{"formula": "CsCl-type thallium monobromide", "sg": "Pm-3m", "xc": "BLYP", "unit cell volume (Z = 1) [Å³]": 73.54, "volume per atom [Å³]": 36.77}
{"formula": "orthorhombic Mg2BaO3", "sg": "Immm", "xc": "PBEsol", "unit cell volume [Å³]": 157.6, "number of atoms in the cell": 12}